{"formula": "Cd3HgSTe3", "sg": "P3m1", "xc": "DFT-PBEsol", "unit cell volume (8 atoms) [Å³]": 254.2}
{"formula": "WVF6Cl2", "sg": "Fm-3m", "xc": "DFT-PBE", "unit cell volume (40 atoms) [Å³]": 572.6}
{"formula": "VCoIr", "sg": "P63/mmc", "xc": "DFT (r2SCAN)", "unit cell volume (6 atoms) [Å³]": 75.06}
{"formula": "MgZn4Se4Te", "sg": "R3m", "xc": "MACE-MPA-0+D3(BJ) (machine-learned potential)", "unit cell volume (hexagonal axes) [Å³]": 738.3, "number of formula units Z": 3, "volume per atom [Å³]": 24.61}
{"formula": "Sc3AgZn8", "sg": "P3m1", "xc": "DFT-PBEsol", "unit cell volume [Å³]": 188.8, "number of formula units Z": 1}
{"formula": "rocksalt CaSe", "xc": "rev-vdW-DF2", "unit cell volume [Å³]": 207.2, "number of formula units Z": 4}
{"formula": "BaSrHf2N4", "sg": "P4/nmm", "xc": "DFT (r2SCAN)", "unit cell volume [Å³]": 277.0, "number of formula units Z": 2}
{"formula": "La4Sn3", "sg": "R-3", "xc": "DFT-PBEsol", "unit cell volume (hexagonal axes) [Å³]": 1337, "number of atoms in the cell": 42}
{"formula": "TiV2SiC4", "sg": "Pmm2", "xc": "r²SCAN-L", "unit cell volume [Å³]": 92.46, "number of atoms in the cell": 8, "volume per atom [Å³]": 11.56}
{"formula": "Ba2CdF6", "sg": "P-3m1", "xc": "DFT (r2SCAN)", "unit cell volume (Z = 1) [Å³]": 142.9}
{"formula": "MnFe2Co", "sg": "P4mm", "xc": "MEAM (force field)", "unit cell volume (4 atoms) [Å³]": 46.55}
{"formula": "antifluorite Ir2P", "xc": "DFT-PBE", "unit cell volume (12 atoms) [Å³]": 174.7}
{"formula": "SrMg2Sn2", "sg": "P4/nmm", "xc": "PET-OMAD-S (machine-learned potential)", "unit cell volume [Å³]": 273.2, "number of formula units Z": 2}
{"formula": "AuZnGa2", "sg": "Cmcm", "xc": "DFT (r2SCAN)", "unit cell volume [Å³]": 278.1, "number of formula units Z": 4}
{"formula": "Al3GaN4", "sg": "P-4m2", "xc": "DFT (r2SCAN)", "unit cell volume (8 atoms) [Å³]": 85.26}
{"formula": "Cr4AgCdSe8", "sg": "F-43m", "xc": "hybrid DFT (HSE06)", "unit cell volume (Z = 4) [Å³]": 1246, "volume per atom [Å³]": 22.24}
{"formula": "TmAlS3", "sg": "Ama2", "xc": "r²SCAN+rVV10", "unit cell volume (Z = 4) [Å³]": 493.0}
{"formula": "ScAuGe", "sg": "P63mc", "xc": "DFT-PBE", "unit cell volume [Å³]": 113.9, "number of formula units Z": 2, "volume per atom [Å³]": 18.99}
{"formula": "ordered Mg0.6Hg0.4O", "sg": "R-3m", "xc": "DFT-PBEsol", "unit cell volume (hexagonal axes) [Å³]": 338.4, "number of atoms in the cell": 30}
{"formula": "GeO2", "sg": "Ibam", "xc": "rigid-ion Morse (force field)", "unit cell volume [Å³]": 535.4, "number of atoms in the cell": 36}
{"formula": "ZrNbRu4InSn", "sg": "P4/mmm", "xc": "r²SCAN+rVV10", "unit cell volume [Å³]": 129.3, "number of atoms in the cell": 8}
{"formula": "NaGaSe2", "sg": "I-42d", "xc": "PBEsol+D3", "remark": "doubtful: it relaxed to a cell whose proportions differ from the given one's by over 8%", "unit cell volume (Z = 4) [Å³]": 389.7}
{"formula": "BaMnFeAs2", "sg": "I-4m2", "xc": "PET-OMat-S (machine-learned potential)", "remark": "doubtful: it relaxed to a cell whose proportions differ from the given one's by over 8%", "unit cell volume (10 atoms) [Å³]": 208.9}
{"formula": "ordered Ga0.8In0.2N", "sg": "Immm", "xc": "SevenNet-0 (machine-learned potential)", "unit cell volume (20 atoms) [Å³]": 211.8}